Simulation summary

DFT (PBEsol) gives monoclinic Pd6Au5Ag in P2/m a cell volume of 188.1 Å³, a number of formula units Z of 1 and a volume per atom of 15.67 Å³.

PET-OMat-S (machine-learned potential) gives V3Nb5 in P4/mmm a unit cell volume of 132.4 Å³, a number of formula units Z of 1 and a volume per atom of 16.55 Å³.

r2SCAN+rVV10 predicts that tetragonal Ba2SnTe2F2 in P-4m2 has a unit cell volume (Z = 1) of 213.5 Å³.

DFT (r2SCAN) predicts that monoclinic AgHg2InS4 in Cm has a volume of the conventional unit cell (16 atoms) of 405.9 Å³.

DFT (LDA) predicts that Hf3Ga3Al2 in Pmmm has a volume of the unit cell (8 atoms) of 135.0 Å³.

hybrid DFT (HSE06) predicts that orthorhombic lithium metatantalate in Cmmm has a unit cell volume (20 atoms) of 255.9 Å³.

DFT (r2SCAN) predicts that monoclinic Sr3MoS6 in C2/m has a unit cell volume (Z = 2) of 513.3 Å³ and a volume per atom of 25.66 Å³.

PET-OMat-S (machine-learned potential) gives Cd6TeS5 in P1 a volume of the conventional unit cell of 294.9 Å³, a number of formula units Z of 1 and a volume per atom of 24.57 Å³.

r2SCAN+U gives orthorhombic Ni4SiO6 in Pmma a conventional cell volume (Z = 2) of 209.0 Å³.

SevenNet-l3i5 (machine-learned potential) gives monoclinic GaSn in C2/m (remark: doubtful) a cell volume of 95.64 Å³ and a number of atoms in the cell of 4.

PET-OMAD-S (machine-learned potential) gives monoclinic YScAl2N4 in C2/m a cell volume of 168.7 Å³ and a number of formula units Z of 2.

MACE-MPA-0 (machine-learned potential) predicts that orthorhombic HfZr2SiO8 in Pmmm has a volume of the conventional unit cell (12 atoms) of 143.1 Å³.

r2SCAN+D3(BJ) predicts that Sr2GeO4 in Ama2 has a unit cell volume (Z = 4) of 428.5 Å³.

DFT (PBEsol) predicts that Cr4Al in C2/m (remark: doubtful: it relaxed to a cell whose proportions differ from the given one's by over 8%) has a volume of the conventional unit cell of 116.6 Å³ and a number of atoms in the cell of 10.

DFT (LDA) gives orthorhombic MnNiIrSn in Pmmm a volume of the conventional unit cell of 55.77 Å³, a number of formula units Z of 1 and a volume per atom of 13.94 Å³.

DFT (r2SCAN) predicts that tetragonal YbIn2Te3 in I4/mmm has a volume of the conventional unit cell (12 atoms) of 375.5 Å³ and a volume per atom of 31.29 Å³.